FeCoNi3 in R3m | EAM (force field) | cell volume (hexagonal axes) 166.1 Å³ | number of atoms in the cell 15 | volume per atom 11.07 Å³
C1 Ge1 Ta2 in P6<sub>3</sub>/mmc | DFT (PBEsol) | cell volume (Z = 2) 111.5 Å³ | volume per atom 13.93 Å³
β-SrBr<sub>2</sub> in Fm-3m | DFT (PBEsol) | cell volume 391.3 Å³ | number of atoms in the cell 12 | volume per atom 32.61 Å³
ZrTi<sub>5</sub>AlP<sub>2</sub> (zirconium titanium aluminum phosphide) in Amm2 | PET-OMAD-S (machine-learned potential) | cell volume (18 atoms) 286.7 Å³ | volume per atom 15.93 Å³